DFT results

According to RPBE, B2 ZnAu (remark: doubtful) has a mean Fermi velocity of 15.93 10⁵ m/s.
At the DFT-PBE level, the Au-In-Sn compound AuIn₂Sn in P6̄m2 (on the lattice of AuAg2Sn) (remark: doubtful) shows a mean Fermi velocity of 10.70 10⁵ m/s.
At the WC level, PtCuAl2 in P3m1 (remark: doubtful) shows a mean Fermi velocity of 6.898 10⁵ m/s.
At the PW91 level, the Au-Ag-In compound AuAg₂In in P3m1 (remark: doubtful) shows a mean Fermi velocity of 11.67 10⁵ m/s.